Pd4Cd2Ag3 [Immm, No. 71] was studied in DFT (r2SCAN), where its density equals 10.79 g/cm^3, its average distance from each atom to its closest neighbor equals 2.814 Å, its lattice parameter a equals 4.059 Å, its lattice parameter b equals 8.518 Å, its lattice parameter c equals 8.677 Å and its average distance from Ag to its 12 nearest neighbors equals 2.872 Å.
C 1s core electrons in α-Al4SiC4 was studied in hybrid DFT (HSE06), where its core-level binding energy referenced to the VBM equals 280.84 eV.
RbNiRhCl6 [P312, No. 149] was studied in r2SCAN+U+rVV10, where its mean Rb Bader volume equals 28.3 Å^3, its mean Ni Bader volume equals 10.1 Å^3, its mean Rh Bader volume equals 13.1 Å^3 and its mean Cl Bader volume equals 27.9 Å^3.
Within DFT (r2SCAN), LiCuF4 [C2/m, No. 12] is found to have a hull distance of 57 meV atom⁻¹, a cohesive energy of 3.63 eV atom⁻¹ and a density of 3.80 g/cm^3.
Within GFN1-xTB (tight binding), ZB InP (+1.8% shear deformation between [001] and [110]) is found to have a lowest zone-centre optic mode frequency (negative when imaginary) of 331.2 cm-1.
Mg4Zn3 [R-3, No. 148] was studied in DFT (r2SCAN), where its number of 3d electrons per zinc atom in filled states equals 10 and its occupied Zn 3d band centre relative to EF equals -7.66 eV.
antifluorite Li2Po was studied in r2SCAN+rVV10, where its number of 6p electrons per polonium atom in filled states equals 5.3 and its Po 6p-band center vs. VBM (occupied states) equals -1.45 eV.
Within DFT (r2SCAN), Ba11Ir4O24 [I4_1/a, No. 88] is found to have an O-projected spin moment magnitude from a calculation with spin-orbit coupling of 0.14 μB.
Within r2SCAN+rVV10, BaCuSi [P4/nmm, No. 129] is found to have a minimum Cu–Si interatomic distance of 2.38 Å and a minimum Ba–Si interatomic distance of 3.33 Å.
Eu2In3Al [P3m1, No. 156] was studied in DFT (r2SCAN), where its density equals 6.95 g/cm^3, its ΔE vs. competing phases equals 22 meV atom⁻¹, its cohesive energy equals 3.10 eV atom⁻¹ and its density of states at the Fermi level equals 0.19 per eV per atom.
Y3PdPt2In3 [P-62m, No. 189] was studied in DFT (r2SCAN), where its temperature coefficient of resistivity at 300 K equals 0.35 % per K, its volume resistivity at 77 K equals 7.6 micro-ohm cm, its resistivity of a 8 nm nanowire along the most favorable of the three axes at 300 K equals 26 micro-ohm cm, its current-weighted electron mean free path at 300 K equals 5.1 nm, its Drude lifetime τD at T = 300 K equals 7.6 fs and its electron thermal conductivity ke at 300 K (WF law) equals 18 W/(m·K).
Within SevenNet-0 (machine-learned potential), TiGe2O6 [P-31m, No. 162] is found to have a V/N of 9.9 Å³/atom.
Zr6MnSn2 [P-62m] was studied in DFT (PBEsol), where its V/N equals 20.8 Å³/atom.
Within r2SCAN + spin-orbit coupling, BSF [Amm2, No. 38] is found to have a spin-orbit-induced spin splitting in the valence band of 0.00 meV and a CB spin splitting of 0.00 meV.
ZnNiMnTe3 [P2_1/m, No. 11] was studied in r2SCAN+rVV10, where its Zn 3d contribution to N(EF) in states per eV per Zn atom equals 0.007, its Ni 3d contribution to N(EF) in states per eV per Ni atom equals 0.69, its Mn 3d contribution to N(EF) in states per eV per Mn atom equals 0.17, its Te 5s contribution to N(EF) in states per eV per Te atom equals 0.006 and its Te 5p contribution to N(EF) in states per eV per Te atom equals 0.37.
Sr2CaTe3 [P-3m1, No. 164] was studied in r2SCAN shifted to the HSE06 gap + spin-orbit coupling, where its calculated energy difference ΔE (absorption onset minus band gap) equals 0.98 eV, its direct-transition absorption onset at α = 10 × 10⁴ cm⁻¹ equals 3.36 eV, its α at 589 nm (direct transitions only) equals 0.00 per μm and its η_max of an ideal 0.5 μm thick solar cell (direct transitions only) equals 2.3 %.
Within GW (G0W0 from HSE06), Cd2Zn2SeTe3 [Amm2] is found to have a calculated VBM–CBM gap of 1.42 eV.
Within DFT (PBEsol), Cu5Sn [R32, No. 155] is found to have a lowest zone-centre optic mode frequency (negative when imaginary) of 80.11 cm-1.
Within DFT (r2SCAN), CaIr2Si2 [P4/nmm, No. 129] is found to have a V/N of 16.7 Å³/atom.
Within r2SCAN+rVV10 with HSE06 band edges, the point defect V_P in CdInPS [R3m, No. 160] (under the most favorable growth conditions for the defect) (remark: further charges may be stable) is found to have a formation energy in the +3 charge state with the Fermi level at the valence band maximum of 0.76 eV, a formation energy in the +2 charge state with the Fermi level at the valence band maximum of 1.22 eV, a formation energy in the +1 charge state with the Fermi level at the valence band maximum of 1.15 eV, a formation energy in the 0 charge state with the Fermi level at the valence band maximum of 2.18 eV and a formation energy in the -1 charge state with the Fermi level at the valence band maximum of 3.40 eV.
Within r2SCAN with HSE06 band edges, the point defect P_Ti in Pb2ZrTiO6 [R3m, No. 160] (under the most favorable growth conditions for the defect) (remark: further charges may be stable) is found to have an E_form (EF at midgap) of 3.08 eV.
In4TeSeS2 [P1, No. 1] (ordered Cm structure with 50% unlike-atom pairs) was studied in r2SCAN+D3(BJ), where its V/N equals 29.9 Å³/atom.
Within DFT (r2SCAN), Zr2Zn2In [Cmmm, No. 65] is found to have a C44 of 69.4 GPa, a C55 of 88.2 GPa and a C66 of 86.0 GPa.
CoGa [P2_1, No. 4] was studied in r2SCAN+DMFT at 600 K with a fixed double counting, paramagnetic, with an assumed rate for phonons (remark: with mostly assumed scattering), where its ρ_DMFT(600 K) equals 112 micro-ohm cm.
Y8CN3S4 [R-3m, No. 166] was studied in DFT (r2SCAN), where its minimum Y–C interatomic distance equals 2.48 Å, its minimum Y–N interatomic distance equals 2.48 Å and its minimum Y–S interatomic distance equals 2.77 Å.
CaSn2Br6 [C2/m, No. 12] was studied in r2SCAN+rVV10, where its hull distance equals 7 meV atom⁻¹, its cohesive energy equals 3.32 eV atom⁻¹, its density equals 4.52 g/cm^3 and its formation energy per atom including spin-orbit coupling equals -1.304 eV atom⁻¹.
FeCd2Ag [P4/mmm, No. 123] (+3% isotropic strain within the (001) plane) was studied in DFT (PBEsol) (remark: without LO-TO splitting), where its highest phonon wavenumber at q = 0 (without LO–TO splitting) equals 201 cm-1.
SrAu2Ga2 [P4/nmm] was studied in DFT (r2SCAN), where its Drude plasma energy equals 5.2 eV, its root-mean-square Fermi velocity equals 0.75 ×10⁶ m/s, its N(EF) for both spins equals 0.40 per eV per atom, its Eliashberg coupling constant λ equals 0.66, its transport electron-phonon coupling constant equals 0.67 and its phonon energy at which the cumulative transport electron-phonon coupling reaches half its total equals 6.1 meV.
Ti2Ni2InBi [I-42d, No. 122] was studied in DFT (r2SCAN), where its pressure coefficient of the band gap dE_g/dP equals 3.2 meV/GPa, its calculated volume deformation potential of the band gap aV equals -0.40 eV, its calculated rate of change of the minimum vertical gap with the natural logarithm of volume equals -0.40 eV and its bulk modulus −V(∂P/∂V) equals 124 GPa.
Within r2SCAN + spin-orbit coupling, Re4Si7 [Cm, No. 8] (remark: The undoped crystal's own electrons and holes change the coefficient by 10 μV/K or more up to 10¹⁹ per cm³ at 300 K, up to 10²⁰ at 600 K and up to 10²⁰ at 900 K, and the second set's often at heavier doping and lower temperature too. Those values, of which some even have their sign reversed, hang on the overlap, and on giving electrons and holes the same relaxation time. HSE06 gives these bands a gap of 0.25 eV) is found to have a Seebeck coefficient along the maximum-conductivity direction at zero doping and T = 300 K of 83 μV/K, a Seebeck coefficient along the maximum-conductivity direction at zero doping and T = 600 K of 72 μV/K, a Seebeck coefficient along the maximum-conductivity direction at zero doping and T = 900 K of 87 μV/K, a S (undoped, second-best conducting axis, 300 K) of 92 μV/K, a S (undoped, second-best conducting axis, 600 K) of 93 μV/K and a S (undoped, second-best conducting axis, 900 K) of 57 μV/K.
Within r2SCAN+rVV10 with HSE06 band edges, a HfS2/PtSeS heterobilayer is found to have a CBO (top layer − the bottom layer) of -0.257 eV.
Fe3Ir4Si [I4/mmm, No. 139] was studied in PET-OMat-S (machine-learned potential) (remark: not the ground state), where its V/N equals 13.3 Å³/atom.